First-principles data

At the r²SCAN level, As1 La2 P1 Pd2 (P-6m2) shows a ΔHf of -1.41 eV atom⁻¹.
According to r2SCAN+rVV10, Ge1 Ta2 (I4/mcm) has a total magnetic moment per atom of 0.00 μ_B/atom.
At the PBEsol+DMFT at 600 K, paramagnetic level, Mg3Ni4O8 (R-3m) (double counting: following, kelvin: 600) shows a DMFT bandgap Eg in the PM phase of 1.3 eV, a maximum single-axis long-lived local moment of the paramagnetic phase from DMFT of 1.9 Bohr magnetons and a max. local √⟨m_z²⟩ (DMFT) of 1.91 Bohr magnetons.
At the rSCAN level, Al1 As3 In2 (I-4m2) shows an electron effective mass m* of 0.05 m0.
At the r²SCAN level, Mn4 P2 Zr1 (P4/nmm) shows a largest local moment of 3.62 Bohr magnetons, a magnetization of 0.00 T and an absolute value of the spin polarization at EF of 0.0 %.
At the r²SCAN level, Mn1 S2 Yb1 (R-3m) shows a total magnetic moment per atom of 1.25 μ_B/atom.
At the HSE06 level, Al1 B1 N1 P1 (P3m1) shows a computed band gap of 2.13 eV.
According to PBEsol, layered LiCoO2 (+1.5% biaxial strain parallel to (0001)) has a strain perpendicular to the (0001) plane of -0.982 %.
According to r2SCAN+rVV10, Cu2 La1 (P6/mmm) has a ΔHf of -0.17 eV atom⁻¹.
According to PBE, CuReO4 (I-4) has a crystal density of 3.33 g/cm3, a signed distance to the hull of all other phases (positive above) of -59 meV per atom and an energy of cohesion of 5.34 eV atom⁻¹. Experiment gives CuReO4 (phase not stated) a density of 5.7 g/cm³.
According to rev-vdW-DF2, Al1 C2 Li1 N4 (C222) has a crystal density of 1.88 g/cm3.
At the r²SCAN level, Pd1 S2 Se2 Zr2 (Pm) shows a ΔHf of -1.42 eV atom⁻¹.